DFT results

Task: estimate the r2SCAN+rVV10 result for CoPt₃Bi₈ [P2/m, #10].
Answer: volume of the conventional unit cell 305.3 Å³ and number of atoms in the cell 12